Q: What does r2SCAN+rVV10 give for C10H7N3 in P-1?
A: The electron DOS effective mass is 13 mₑ, the effective density of states in the conduction band at 300 K is 1.1e+21 cm^-3, the E_CB2 − E_CB1 is 0.00 eV, the effective mass of a hole (m*h) is 2.3 mₑ, the hole DOS effective mass is 5.1 mₑ and the effective density of states at the valence band edge at 300 K is 2.9e+20 cm^-3.

Task: estimate the r²SCAN result for Sr3Fe2WO9 in C2/m.
Answer: Néel transition temperature 341 K, magnetic transition temperature (MFA) 746 K, Curie–Weiss temperature -674 K, bandwidth of the spin-wave dispersion 146 meV, maximum spin-wave velocity 11 km/s and min. magnon speed 7.3 km/s
When Sr3Fe2WO9 (phase not stated) is measured, the Néel temperature is 317 K.

Task: estimate the HSE06 result for an ordered Cd0.8Hg0.2Se0.4Te0.6(010) slab in No. 160 (slab thickness = 9.0 Å).
Answer: surface EA 3.91 eV

Task: estimate the r²SCAN result for Hf6ZnAs2 in P-62m.
Answer: average Hf Bader charge 0.91 e, average Zn Bader charge -1.69 e and average As Bader charge -1.89 e

Task: estimate the r2SCAN+rVV10 result for MgTi4N5 in Immm.
Answer: fully quasi-harmonic mean linear thermal expansivity at T = 300 K computed with r2SCAN 7.8 ppm/°C and r²SCAN fraction of the positive part of CTE(300 K) compensated by modes with γi < 0 0.00 %

Q: What does r²SCAN give for Nd3RuO7 in Amm2?
A: The K/G is 1.88, the speed of sound (longitudinal) is 5.36 km/s, the transverse sound velocity is 2.99 km/s, the average speed of sound is 3.33 km/s, the Debye temp. is 412 K and the amorphous limit of the lattice thermal conductivity is 1.1 W/mK.

Task: estimate the r2SCAN+rVV10 result for I4/mmm TiAl3(001) on P42/mnm GeO2(100) (remark: this method failed a lab check: work of separation).
Answer: work of separation (WoS) 3.44 J/m^2

Q: What does r²SCAN give for H as an interstitial at the interface of PtSi(001) on Si(001) (0.84×10¹⁴ per cm²) (remark: another sort of site lies lower; the Fermi level reaches a band edge; an idealized interface; this method failed its lab check)?
A: The ΔSBH for electrons (doped − undoped) is -0.02 eV.

Task: estimate the r²SCAN result for TiV2Se4 in No. 43.
Answer: average spin moment per V atom including induced moments 2.7 μ_B

Task: estimate the r²SCAN result for Zr3IrGa3Ge2 in No. 189.
Answer: calculated bandgap 0.00 eV

Task: estimate the r²SCAN result for Li4DySc3Se8 in No. 166.
Answer: energy above hull (E_hull) 8 meV/atom and crystal density 4.67 g/cm³

Q: What does r²SCAN give for Zr substituting for Ti (3-fold site) in Hf2Ti3N4 in P-3m1 (1 in 12)?
A: The ΔE_sub is 0.25 eV.

Task: estimate the r²SCAN result for La2GaSbO7 in No. 74.
Answer: high-frequency dielectric constant 4.27, ε0 − ε∞ 14.9, refractive index n 2.07, refractive index anisotropy (Δn) 0.031, sub-gap reflectivity R 0.121 and electronic polarizability αe 18.2 Å³ per formula unit

Task: estimate the r²SCAN result for PuMnGe in No. 194.
Answer: resistivity × MFP, worst axis 41.6 ×10⁻¹⁶ Ω m² and current spin polarisation P -89 %

Q: What does r²SCAN give for ZrPd4As2 in No. 136?
A: The imaginary part of the dielectric constant due to interband transitions at 0.5 eV is 56, the imaginary part of the dielectric constant due to interband transitions at 0.75 eV is 45, the imaginary part of the dielectric constant due to interband transitions at 1 eV is 38, the imaginary part of the dielectric constant due to interband transitions at 1.25 eV is 25, the imaginary part of the dielectric constant due to interband transitions at 1.5 eV is 22 and the imaginary part of the dielectric constant due to interband transitions at 2 eV is 16.

Task: estimate the r²SCAN result for ordered In0.5Ga0.5F2 in No. 9.
Answer: volume 14.5 Å^3/atom

Task: estimate the r2SCAN+rVV10 result for C12H24N2O6S2V in No. 1.
Answer: stiffness matrix element C45 0.3 GPa, stiffness matrix element C46 1.8 GPa and stiffness matrix element C56 1.3 GPa

Q: What does r²SCAN give for Na2Mo2O7 in Cmce?
A: The mean atoms-in-molecules (AIM) basin volume for Na is 8.7 Å^3, the mean atoms-in-molecules (AIM) basin volume for Mo is 10.2 Å^3 and the mean atoms-in-molecules (AIM) basin volume for O is 16.9 Å^3.

Q: What does GGA-PBEsol give for MgY2Al in Fm-3m?
A: The bulk elastic modulus is 58 GPa.

Q: What does r2SCAN+rVV10 give for ordered Cs0.5Li0.5InCl4 in No. 148?
A: The NN In–Cl separation is 2.38 Å, the NN Li–Cl separation is 2.56 Å and the NN Cs–Cl separation is 3.70 Å.

Q: What does r2SCAN+U give for kieserite-type MnSeO4·H2O?
A: The average Mn Bader charge is 1.62 e, the average H Bader charge is 0.65 e, the average Se Bader charge is 2.99 e and the average O Bader charge is -1.18 e.

Q: What does r²SCAN give for Ni5CuZn6 in No. 65?
A: The real part of the dielectric function at 633 nm is -7.4 and the imaginary part of the dielectric function at 633 nm is 11.

Task: estimate the r²SCAN result for La2PdAuZn4 in Amm2.
Answer: L* value 80, CIE 1976 a* coordinate -4, colour coordinate b* 4 and CIELAB chroma 6

Task: estimate the r²SCAN result for NiPt in No. 10.
Answer: nearest-neighbour spacing d(Ni–Ni) 2.51 Å and NN Ni–Pt separation 2.55 Å

Q: What does r²SCAN give for PtSiP in No. 61?
A: The electron mass parallel to the a-axis is 0.73 mₑ, the me* along b is 1.1 mₑ and the conduction-band effective mass along c is 2.3 mₑ.

Task: estimate the r2SCAN + spin-orbit coupling result for CdSe (cadmium selenide) in No. 225 (remark: The undoped crystal's own electrons and holes change the coefficient by 10 μV/K or more up to 10²⁰ per cm³ at 300 K, up to 10²¹ at 600 K and up to 10²¹ at 900 K, and the second set's often at heavier doping and lower temperature too. Those values hang on the overlap, and on giving electrons and holes the same relaxation time. r2SCAN can close a real gap. HSE06 gives these bands a gap of 0.27 eV).
Answer: σ/τ at zero doping and T = 300 K 5.4 ×10¹⁸ per Ω m s, σ/τ at zero doping and T = 600 K 14 ×10¹⁸ per Ω m s and σ/τ at zero doping and T = 900 K 24 ×10¹⁸ per Ω m s

Q: What does r2SCAN+U give for Ti2O3F in No. 31?
A: The Ti 3d PDOS at EF (states/eV/Ti atom) is 0.63, the O 2p PDOS at EF (states/eV/O atom) is 0.039 and the F 2p PDOS at EF (states/eV/F atom) is 0.024.

Task: estimate the r2SCAN with HSE06 band edges result for Ho on Ag's site in chalcopyrite AgAlSe2 in I-42d (in the growth that favours it most) (remark: further charges may be stable).
Answer: E_f(q = +2, EF = E_VBM) -0.45 eV and E_f(q = 0, EF = E_VBM) 3.32 eV

Task: estimate the GGA-PBEsol result for Nb5WCo4 in No. 123.
Answer: volume 14.3 Å^3/atom

Task: estimate the HSE06 result for C5H8CuO5 in No. 14.
Answer: calculated smallest direct band-gap energy Eg,dir 4.36 eV

Q: What does r²SCAN give for Y3AgSiS7 in P63?
A: The stiffness matrix element C11 is 120 GPa, the stiffness matrix element C12 is 41.3 GPa, the stiffness matrix element C13 is 55.3 GPa, the stiffness matrix element C33 is 109 GPa and the stiffness matrix element C44 is 36.9 GPa.

Task: estimate the r²SCAN result for CaMgGa in No. 189.
Answer: ħω_p,a 3.3 eV and plasma frequency ωp along c 5.4 eV